First-principles data

HSE06 gives BaPd$_{2}$Cu$_{3}$ [P6/mmm, hexagonal] a conventional cell volume (Z = 1) of 108.8 Å³ and a volume per atom of 18.13 Å³.

MACE-MPA-0 (machine-learned potential) gives Os$_{2}$Fe$_{4}$GaSn [Amm2, orthorhombic] a conventional cell volume (Z = 2) of 220.2 Å³ and a volume per atom of 13.76 Å³.

r²SCAN gives Sr$_{3}$MoTe$_{5}$ [P-1, triclinic] a conventional cell volume of 1244 Å³ and a number of atoms in the cell of 36.

TPSS gives HfSe$_{2}$ [Pca2$_{1}$, orthorhombic] a conventional cell volume of 274.0 Å³, a number of formula units Z of 4 and a volume per atom of 22.84 Å³.

GFN1-xTB (tight binding) gives Co$_{4}$GeSi$_{3}$ [R3, rhombohedral] a conventional cell volume (hexagonal axes, 24 atoms) of 278.1 Å³.

PBE gives Ba2ZrSnO6 [P4/mmm] a conventional cell volume (Z = 1) of 148.5 Å³.

r2SCAN+U gives BaMnF4 [Cmc21] a conventional cell volume of 382.3 Å³ and a number of formula units Z of 4.

r²SCAN predicts that Mg2MnWN4 [I4/mmm] has a conventional cell volume of 157.9 Å³ and a number of formula units Z of 2.

r²SCAN predicts that BaPtNpO$_{6}$ [P312, trigonal] has a conventional cell volume (Z = 1) of 147.2 Å³.

vdW-DF3-opt2 predicts that Nb$_{2}$Pt [P4/nmm, tetragonal] has a conventional cell volume of 102.3 Å³ and a number of formula units Z of 2.

SevenNet-l3i5 (machine-learned potential) predicts that Bi$_{4}$PO$_{4}$Cl [C2/m, monoclinic] has a conventional cell volume of 389.6 Å³ and a number of atoms in the cell of 20.

PET-OMat-S (machine-learned potential) gives CoNi [Pm-3m, cubic] a conventional cell volume of 21.89 Å³ and a number of atoms in the cell of 2.